Computed values

* Ag2GeTe2S (Cmc21), electrons: HSE06 + spin-orbit coupling Seebeck coefficient (1e+18 cm⁻³ doping, 300 K) -245 μV K⁻¹, Seebeck coefficient (1e+19 cm⁻³ doping, 300 K) -90 μV K⁻¹, Seebeck coefficient (1e+20 cm⁻³ doping, 300 K) -71 μV K⁻¹, Seebeck coefficient (1e+21 cm⁻³ doping, 300 K) -45 μV K⁻¹
* MgAuO2 (Cmmm), electrons: HSE06 + spin-orbit coupling Seebeck coefficient (1e+18 cm⁻³ doping, 300 K) -705 μV K⁻¹, Seebeck coefficient (1e+19 cm⁻³ doping, 300 K) -521 μV K⁻¹, Seebeck coefficient (1e+20 cm⁻³ doping, 300 K) -324 μV K⁻¹, Seebeck coefficient (1e+21 cm⁻³ doping, 300 K) -134 μV K⁻¹
* NbS₄Sc (C2/m, no. 12), holes: r²SCAN + spin-orbit coupling (remark: The undoped crystal's own electrons and holes change the coefficient by 10 μV/K or more up to 10²⁰ per cm³ at 300 K, up to 10²⁰ at 600 K and up to 10²⁰ at 900 K, and the second set's often at heavier doping and lower temperature too. Those values, of which some even have their sign reversed, hang on the gap, and on giving electrons and holes the same relaxation time. r2SCAN usually makes a gap too narrow. HSE06 gives these bands a gap of 0.32 eV) Seebeck coefficient (1e+18 cm⁻³ doping, 300 K) -19 μV K⁻¹, Seebeck coefficient (1e+19 cm⁻³ doping, 300 K) 18 μV K⁻¹, Seebeck coefficient (1e+20 cm⁻³ doping, 300 K) 132 μV K⁻¹, Seebeck coefficient (1e+21 cm⁻³ doping, 300 K) 47 μV K⁻¹
* ordered Mg₀.₅Zn₀.₅Se (R3m, no. 160), electron carriers: r²SCAN + spin-orbit coupling Seebeck coefficient (1e+18 cm⁻³ doping, 300 K) -264 μV K⁻¹, Seebeck coefficient (1e+19 cm⁻³ doping, 300 K) -100 μV K⁻¹, Seebeck coefficient (1e+20 cm⁻³ doping, 300 K) -26 μV K⁻¹
* O₁₂ScY₇ (C2/c, no. 15), holes: r²SCAN + spin-orbit coupling (remark: The holes are so heavy that they may hop rather than move in bands, which the calculation assumes) Seebeck coefficient (1e+18 cm⁻³ doping, 300 K) 765 μV K⁻¹, Seebeck coefficient (1e+19 cm⁻³ doping, 300 K) 567 μV K⁻¹, Seebeck coefficient (1e+20 cm⁻³ doping, 300 K) 369 μV K⁻¹, Seebeck coefficient (1e+21 cm⁻³ doping, 300 K) 170 μV K⁻¹
* Cs₂Se₃Zr (Cmcm, no. 63), holes: r²SCAN + spin-orbit coupling Seebeck coefficient (1e+18 cm⁻³ doping, 300 K) 569 μV K⁻¹, Seebeck coefficient (1e+19 cm⁻³ doping, 300 K) 373 μV K⁻¹, Seebeck coefficient (1e+20 cm⁻³ doping, 300 K) 188 μV K⁻¹, Seebeck coefficient (1e+21 cm⁻³ doping, 300 K) 47 μV K⁻¹
* ClO₃PbV (Pnma, no. 62), holes: HSE06 + spin-orbit coupling Seebeck coefficient (1e+18 cm⁻³ doping, 300 K) 657 μV K⁻¹, Seebeck coefficient (1e+19 cm⁻³ doping, 300 K) 460 μV K⁻¹, Seebeck coefficient (1e+20 cm⁻³ doping, 300 K) 269 μV K⁻¹, Seebeck coefficient (1e+21 cm⁻³ doping, 300 K) 111 μV K⁻¹
* BaF₂O₇Si₂Y₂ (P1̄, no. 2), holes: HSE06 + spin-orbit coupling (remark: The holes are so heavy that they may hop rather than move in bands, which the calculation assumes) Seebeck coefficient (1e+18 cm⁻³ doping, 300 K) 699 μV K⁻¹, Seebeck coefficient (1e+19 cm⁻³ doping, 300 K) 500 μV K⁻¹, Seebeck coefficient (1e+20 cm⁻³ doping, 300 K) 302 μV K⁻¹, Seebeck coefficient (1e+21 cm⁻³ doping, 300 K) 104 μV K⁻¹
* SrYCuTeS2 (Cmcm), electrons: HSE06 + spin-orbit coupling Seebeck coefficient (1e+18 cm⁻³ doping, 300 K) -465 μV K⁻¹, Seebeck coefficient (1e+19 cm⁻³ doping, 300 K) -270 μV K⁻¹, Seebeck coefficient (1e+20 cm⁻³ doping, 300 K) -101 μV K⁻¹, Seebeck coefficient (1e+21 cm⁻³ doping, 300 K) -24 μV K⁻¹
* Ca₃S₈SnSr₃ (R3̄m, no. 166), electron carriers: r²SCAN + spin-orbit coupling Seebeck coefficient (1e+18 cm⁻³ doping, 300 K) -371 μV K⁻¹, Seebeck coefficient (1e+19 cm⁻³ doping, 300 K) -184 μV K⁻¹, Seebeck coefficient (1e+20 cm⁻³ doping, 300 K) -56 μV K⁻¹
* Al₂Ba₂O₅ (Imma, no. 74), electron carriers: HSE06 + spin-orbit coupling Seebeck coefficient (1e+18 cm⁻³ doping, 300 K) -393 μV K⁻¹, Seebeck coefficient (1e+19 cm⁻³ doping, 300 K) -204 μV K⁻¹, Seebeck coefficient (1e+20 cm⁻³ doping, 300 K) -65 μV K⁻¹
* LaO₁₂Y₇ (I2₁2₁2₁, no. 24), electron carriers: r²SCAN + spin-orbit coupling Seebeck coefficient (1e+18 cm⁻³ doping, 300 K) -426 μV K⁻¹, Seebeck coefficient (1e+19 cm⁻³ doping, 300 K) -233 μV K⁻¹, Seebeck coefficient (1e+20 cm⁻³ doping, 300 K) -81 μV K⁻¹, Seebeck coefficient (1e+21 cm⁻³ doping, 300 K) -6 μV K⁻¹